Computed values

Crystal & Symmetry & Case & Functional & Remark & Result \\
\hline
monoclinic Fr3O8S2 & No. 12 & - & DFT (r2SCAN) & - & theoretical least direct gap 0.26 eV; theoretical band gap with spin-orbit coupling 0.25 eV \\
rhombohedral Ga2Hf5Si3 & No. 166 & - & DFT (PBEsol) & - & formation energy -0.43 eV/atom \\
monoclinic O2S2SnSr2 & No. 12 & - & DFT (r2SCAN) & - & mean on site force constant (Sr) 108 N/m; mean on site force constant (Sn) 286 N/m; mean on site force constant (O) 178 N/m; mean on site force constant (S) 84 N/m \\
cubic F6SrTh & No. 225 & - & DFT (r2SCAN) & - & volume 25.2 Å³/atom \\
monoclinic FeRu3 & No. 12 & - & hybrid DFT (HSE06) & not the ground state & formation energy 0.14 eV/atom \\
tetragonal CdPdSr2 & No. 123 & - & PET-MAD-S 1.6 (machine-learned potential) & - & formation energy -0.45 eV/atom \\
cubic Ba2GaO6Ru & No. 225 & - & DFT (r2SCAN) & not the ground state & net magnetic moment 0.30 μB/atom \\
Ba2MgZn3Ga4 & P-4m2 & neutral Zn vacancy (5-fold site), 30-atom cell & hybrid DFT (HSE06) & - & density of states within about 0.4 eV of the Fermi level 0.446 states/eV per atom \\